DFT results

lithium copper phosphide (Li2CuP) [P63/mmc] by r²SCAN => D(EF) 0.089 per eV per atom
scandium niobium tin carbide (Sc3NbSn2C2) [P3m1] by r²SCAN => D(EF) 0.59 per eV per atom
Cu5In intermetallic [Cmmm] by r²SCAN => D(EF) 0.30 per eV per atom
NiCu5 [Amm2] by r²SCAN => D(EF) 0.43 per eV per atom
YThPt6 intermetallic [P4/mmm] by r²SCAN => D(EF) 0.37 per eV per atom
Y2CoSn6 intermetallic [Cmmm] by r²SCAN => D(EF) 0.40 per eV per atom
FeNi3As2 [P-1] by r²SCAN => D(EF) 0.53 per eV per atom
Ti3Cu4Al2 intermetallic [P-3m1] by r²SCAN => D(EF) 0.32 per eV per atom